Calculated properties

Task: estimate the DFT (r2SCAN) result for SmNa3Br6 (R3, #146).
Answer: B_0 19 GPa

Q: What does DFT (r2SCAN) give for AlPt4Sc2Si3 (P-4m2, #115)?
A: The mean Bader atomic volume of scandium is 11.4 Å³, the mean Bader atomic volume of platinum is 24.8 Å³, the mean Bader atomic volume of aluminum is 5.4 Å³ and the mean Bader atomic volume of silicon is 12.1 Å³.

Q: What does DFT (r2SCAN) give for RhYGe (Pnma, #62)?
A: The L* is 73, the a* value is -2, the CIE b* is 2 and the chroma C* is 3.

Task: estimate the hybrid DFT (HSE06) result for Li2C2N2SeS (P1) (P1 order with 56% unlike pairs).
Answer: formation energy per atom -0.3 eV per atom

Task: estimate the HSE06+BSE result for lithium orthotantalate (C2/m, #12) (-2% biaxial strain in the (001) plane).
Answer: binding energy of the lowest Q = 0 exciton 0.982 eV and BSE refractive index at 589 nm 2.084

Q: What does r2SCAN+rVV10 give for AmICl (Pnma, #62)?
A: The mean Bader atomic volume of americium is 23.0 Å³, the mean Bader atomic volume of iodine is 38.9 Å³ and the mean Bader atomic volume of chlorine is 25.4 Å³.

Q: What does r2SCAN+rVV10 give for Cs2SiP2 (Ibam, #72)?
A: The electron effective mass m* is 0.73 m0.

Q: What does vdW-DF-cx give for Ga2Se3 (Cmc21)?
A: The calculated band gap is 0.2 eV.
In experiments on Ga2Se3 (β, Cc), the band gap is 1.96 eV (300 K, indirect, electroabsorption).

Q: What does DFT (r2SCAN) give for 1T-palladium ditelluride?
A: The lowest optical-branch frequency at the BZ center (negative for an imaginary mode) is 76.49 1/cm.

Task: estimate the hybrid DFT (HSE06) result for MgFeAs2O7 (P21/c).
Answer: calculated band gap 2.6 eV

Q: What does r2SCAN+U give for Sr2ZrVO6 (P21/c)?
A: The avg. Bader charge (Sr) is 1.62 e, the avg. Bader charge (Zr) is 2.60 e, the avg. Bader charge (V) is 2.25 e and the avg. Bader charge (O) is -1.35 e.

Q: What does DFT (r2SCAN) give for InAlPBi (P2221, #17)?
A: The atomic volume is 28 A^3/atom.

Task: estimate the hybrid DFT (HSE06) result for ordered inverse spinel zinc orthotitanate.
Answer: calculated band gap 4.2 eV
Experiment gives Zn2TiO4 (cubic inverse spinel, Fd-3m) an optical gap of 3.44 eV (direct Tauc plot, phase assigned within multiphase powder, diffuse reflectance Tauc plot).

Task: estimate the hybrid DFT (HSE06) result for substitutional tellurium on the silicon site in non-crystalline Si33.33O66.67 (at.%) (mean over sites) (remark: this method missed its lab check; a learned potential made the glass; HSE06 spreads holes too much in silica; only 3 of 6 sites gave a value; often inside a band).
Answer: vertical charge transition level above the VBM, charge +1 to +2 -1.24 eV and vertical (Franck–Condon) +1 → +2 transition level below the CBM 8.75 eV

Q: What does DFT (r2SCAN) give for Au2Th (P6/mmm, #191)?
A: The superconducting gap Δ is 0.017 meV, the London length λ_L is 51 nm, the coherence length is 5400 nm, the electronic specific heat coefficient γ including electron-phonon enhancement is 5.0 mJ/(K² mol of formula units), the spin-summed density of states at the Fermi energy is 0.51 per eV per atom and the Drude plasma energy is 4.6 eV.

Q: What does AM05 give for GaAgC4P2N2 (Cmm2, #35)?
A: The calculated band gap is 3.3 eV.

Task: estimate the DFT (r2SCAN) result for Mg3CaSr3 (Cmmm, #65).
Answer: interband imaginary permittivity ε″ at 3 eV 4.9 and interband imaginary permittivity ε″ at 5 eV 1.4

Task: estimate the GW (G₀W₀@r2SCAN) result for wurtzite beryllium telluride (-0.75% biaxial strain in the (11-20) plane).
Answer: calculated band gap 3.1 eV
Measurements on unstrained BeTe (F-43m) find a band gap of 2.8 eV.

Q: What does DFT (PBEsol) give for Cu2LiAsS4 (I-42m, #121) (remark: without LO-TO splitting)?
A: The highest phonon wavenumber at q = 0 (without LO–TO splitting) is 374 1/cm.

Q: What does DFT (r2SCAN) give for Ga3Ir2La2 (C2/m, #12)?
A: The elastic stiffness C44 is 66.3 GPa, the elastic stiffness C55 is 48.0 GPa, the elastic stiffness C66 is 19.6 GPa, the elastic stiffness C15 is 4.3 GPa, the elastic stiffness C25 is -5.8 GPa and the elastic stiffness C35 is 21.4 GPa.

Task: estimate the r2SCAN+rVV10 result for HgBaK2Cl6 (R3, #146).
Answer: formation energy per atom -2.0 eV per atom

Q: What does DFT (r2SCAN) give for AlRb6Sb3 (P21/m, #11)?
A: The formation energy per atom is -0.6 eV per atom.

Q: What does r2SCAN with HSE06 band edges give for substitutional chlorine on the oxygen site in ULi4O5 (I4/m, #87) (site 8h at 0.09 0.71 0, in the growth that favours it most)?
A: The formation energy in the +1 charge state with the Fermi level at the valence band maximum is -0.82 eV and the formation energy in the 0 charge state with the Fermi level at the valence band maximum is 1.77 eV.

Q: What does r2SCAN+rVV10 give for the silicon(111) [Fd-3m]/Bi4O7(010) [P-1] interface?
A: The work of separation W_sep is 2.30 J m⁻², the shortest distance across the interface is 1.63 angstrom and the dipole potential step across the interface is 1.00 eV.